r2SCAN meta-GGA predicts that a (010)-oriented surface of Ru3SrO9 (No. 11) (top layer half a plane of SrO3, then 3 O) has a direction-averaged surface stress (tensile positive) of 1.4 N/m.